First-principles data

[DFT-r2SCAN] Y₆CuZn₅ intermetallic [Cmmm, orthorhombic]: volume = 22.3 Å3/atom
[DFT-r2SCAN] Eu₃Co₂In₁₅ intermetallic [P4/mbm, tetragonal]: resistivity–mean free path product along the worst axis = 53.4 ×10⁻¹⁶ Ω m²
[r2SCAN+rVV10 with HSE06 band edges] RbBr(100)/CsPbF₃(100) heterojunction, fit 3: Ev(RbBr) - Ev(CsPbF₃) = -1.87 eV, Ec(RbBr) - Ec(CsPbF₃) = 0.730 eV
[r2SCAN+U] CsCeBr4 [Cmcm]: shortest Ce–Br bond length = 2.83 angstrom, shortest Cs–Br bond length = 3.66 angstrom